Simulation summary

Q: What does OFR2 give for Zr3AuZn2 (P4/mmm, no. 123) (remark: doubtful: it includes the strain energy of another functional's geometry)?
A: The formation energy is -0.35 eV per atom.

Q: What does r2SCAN meta-GGA give for the 193Ir Mössbauer spectrum of YScIrZn (F-43m)?
A: The Ir isomer shift relative to Ir metal is 1.76 mm/s and the Ir quadrupole splitting is 0.00 mm/s.

Q: What does HSE06+SOC give for hole carriers in CuNbF6 (Fm-3m, no. 225)?
A: The max. power factor/τ (T = 300 K) is 35 ×10¹⁰ W/(m K² s), the max. power factor/τ (T = 600 K) is 32 ×10¹⁰ W/(m K² s) and the max. power factor/τ (T = 900 K) is 26 ×10¹⁰ W/(m K² s).

Q: What does r2SCAN with HSE06 band edges give for interstitial H in Sn(SO3)2 (P21/c)?
A: The ZPL energy for hole capture by the -1 charge state is 2.84 eV, the Franck-Condon shift dFC for capture of a hole by a center of charge -1 is 1.24 eV, the mean phonon energy ħω for hole capture at q = -1 is 64 meV, the lower-bound Huang-Rhys factor for capture of a hole by the defect with charge -1 is 19.3, the classical hole capture barrier (q = -1) is 0.52 eV and the emission maximum assuming radiative hole capture by a center of charge -1 is 1.60 eV.